DFT results

CsErZnTe3 in Cmcm, at 300 K
functional: r2SCAN+rVV10
lattice component of thermal conductivity (κ$_{l}$): 1.2 W/(m K)
k$_{L}$ (no isotope scattering): 1.2 W/(m K)
lattice contribution to the thermal conductivity with 100 nm grains: 0.95 W/(m K)
phonon thermal diffusivity D$_{ph}$: 1.0 mm²/s
C$_{V}$ per unit volume: 1.16 MJ/(m³ K)
specific-heat-weighted anharmonic phonon linewidth in percent of frequency: 2.1

O$_{6}$TaV$_{2}$ in P1
functional: r2SCAN+U
AFM–PM transition temperature T$_{N}$: 41 K
magnetic transition temperature from mean-field theory (MFT): 97 K
θ$_{CW}$: 23 K
magnon energy bandwidth: 55 meV
maximum magnon propagation speed: 2.6 km/s
spin-wave velocity along the slowest direction: 0.72 km/s

tetragonal CdSiAs$_{2}$(110)/cubic InSb(110) junction
functional: r2SCAN+rVV10
work of separation: 0.66 J m⁻²
shortest interfacial contact distance: 2.63 Å
interfacial dipole energy: 0.37 eV

SiO$_{2}$-Al$_{2}$O$_{3}$ glass (molar ratio 95.8:4.2)
functional: r2SCAN+rVV10
remark: a learned potential made the glass; the cells have voids
mass density (ρ): 2.21 g/cm³

Ba$_{3}$PtSe$_{2}$ in Immm
functional: r2SCAN+rVV10
gravimetric heat capacity at constant volume (298 K): 0.192 kJ/(kg K)

NbNi2Te3 in P21/m
functional: r2SCAN+rVV10
Re ε$_{r}$ at 633 nm wavelength: 8.7
optical dielectric constant (imaginary part, 633 nm): 15

Al3Ru2 in P-3m1
functional: LDA
average DOS within approximately ±0.2 eV of the Fermi level: 0.369 states/eV per atom

NPtV$_{2}$ in P6$_{3}$/mmc
functional: r²SCAN
imaginary dielectric function ε$_{2}$ (interband only) at 0.5 eV: 63
imaginary dielectric function ε$_{2}$ (interband only) at 0.75 eV: 63
imaginary dielectric function ε$_{2}$ (interband only) at 1 eV: 49
imaginary dielectric function ε$_{2}$ (interband only) at 1.25 eV: 41
imaginary dielectric function ε$_{2}$ (interband only) at 1.5 eV: 36
imaginary dielectric function ε$_{2}$ (interband only) at 2 eV: 43